Simulation summary

PBE+D3 predicts that strontianite (SrCO3) has a volume of the conventional unit cell (Z = 4) of 260.6 Å³.
r2SCAN gives K1 Rh1 Se2 [R-3m] a volume of the conventional unit cell (hexagonal axes, 12 atoms) of 274.5 Å³.
r²SCAN+U gives Cd2 F6 Ni1 [P42/mnm] a volume of the conventional unit cell of 247.9 Å³, a number of formula units Z of 2 and a volume per atom of 13.77 Å³.
r2SCAN gives Al1 In1 O3 [P63/mmc] a volume of the conventional unit cell (10 atoms) of 108.7 Å³.
SOGGA predicts that Cd5S2Se3 [Imm2] has a volume of the conventional unit cell (20 atoms) of 530.4 Å³ and a volume per atom of 26.52 Å³.
PET-OMat-S (machine-learned potential) predicts that ordered Cs0.5K0.5ScTe2 [C2/m] has a volume of the conventional unit cell (32 atoms) of 1120 Å³.
HSE06 gives ordered In0.5Al0.25Ga0.25S [I-42m] a volume of the conventional unit cell (16 atoms) of 368.3 Å³ and a volume per atom of 23.02 Å³.
PET-OMAD-S (machine-learned potential) gives Ag1 Pd3 [Cmmm] a volume of the conventional unit cell of 119.9 Å³, a number of formula units Z of 2 and a volume per atom of 14.99 Å³.
PBEsol gives Na6 S2 Se2 Zn1 [Cmc21] a volume of the conventional unit cell (44 atoms) of 993.1 Å³.
r2SCAN predicts that O3 Te1 Zn1 [Pnma] has a volume of the conventional unit cell of 244.8 Å³ and a number of atoms in the cell of 20.
PBEsol predicts that Be3 Cu1 Se2 Te2 [C2] has a volume of the conventional unit cell (16 atoms) of 319.9 Å³ and a volume per atom of 20.00 Å³.
GAM predicts that Cu1 V9 [Cmmm] has a volume of the conventional unit cell (20 atoms) of 269.6 Å³ and a volume per atom of 13.48 Å³.
r2SCAN predicts that Fe1 Na1 S2 [R3m] has a volume of the conventional unit cell (hexagonal axes, 12 atoms) of 222.0 Å³ and a volume per atom of 18.50 Å³.
r²SCAN+D3(BJ) gives Bi1 S3 Sb3 Te3 [Pm] a volume of the conventional unit cell (Z = 1) of 298.4 Å³.
MACE-MPA-0 (machine-learned potential) predicts that C16 Zr2Ni [I4/mcm] has a volume of the conventional unit cell of 224.4 Å³ and a number of formula units Z of 4.
vdW-DF-cx predicts that Pt1 Se4 Ti1 [P2/m] has a volume of the conventional unit cell of 129.9 Å³ and a number of atoms in the cell of 6.
PBEsol gives Cd2 S1 Se1 [P3m1] a volume of the conventional unit cell of 315.2 Å³ and a number of formula units Z of 3.
r2SCAN predicts that Na2W4O13 [P21] has a volume of the conventional unit cell (Z = 2) of 517.2 Å³ and a volume per atom of 13.61 Å³.
HSEsol predicts that Au1 Ga1 Nb1 [P-6m2] has a volume of the conventional unit cell of 48.78 Å³, a number of formula units Z of 1 and a volume per atom of 16.26 Å³.
GFN1-xTB (tight binding) predicts that wurtzite GaP [P63mc] has a volume of the conventional unit cell (Z = 2) of 90.16 Å³.
r²SCAN+rVV10 gives Ag1 Rb2 Se4 V1 [Ibam] a volume of the conventional unit cell (32 atoms) of 932.2 Å³ and a volume per atom of 29.13 Å³.
r2SCAN predicts that H12 Li1 Na3 O24 Si8 [P1] has a volume of the conventional unit cell of 507.4 Å³, a number of formula units Z of 1 and a volume per atom of 10.57 Å³.
PBEsol gives Cd1 S7 V2 Zn1 [C2] a volume of the conventional unit cell of 495.1 Å³ and a number of atoms in the cell of 22.
PBE gives CuAu-ordered Ga2AsP [P-4m2] a volume of the conventional unit cell of 89.12 Å³ and a number of formula units Z of 1.
r²SCAN+rVV10 gives CoC4 [P-3m1] a volume of the conventional unit cell of 723.2 Å³ and a number of formula units Z of 16.
PBE gives Cs1 F6 K1 Ni1 [F-43m] a volume of the conventional unit cell (Z = 4) of 686.5 Å³.
LDA predicts that Cd2 Ge3 O8 [C2/m] has a volume of the conventional unit cell of 287.8 Å³ and a number of formula units Z of 2.
r2SCAN gives SrRhO6I [P312] a volume of the conventional unit cell (Z = 1) of 126.4 Å³.
r²SCAN+rVV10 predicts that Ge1 Li2 O4 Zn1 [Pc] has a volume of the conventional unit cell (Z = 2) of 171.4 Å³ and a volume per atom of 10.71 Å³.
rigid-ion Morse (force field) gives Ca1 O3 Ti1 [Amm2] (remark: doubtful) a volume of the conventional unit cell (Z = 2) of 113.9 Å³ and a volume per atom of 11.39 Å³.
PBEsol gives Cd5 Pb1 S6 [R3] a volume of the conventional unit cell (hexagonal axes) of 936.7 Å³ and a number of formula units Z of 3.
SevenNet-0+D3(BJ) (machine-learned potential) gives F5 Sr1 Y1 [P4/mmm] a volume of the conventional unit cell of 92.94 Å³, a number of formula units Z of 1 and a volume per atom of 13.28 Å³.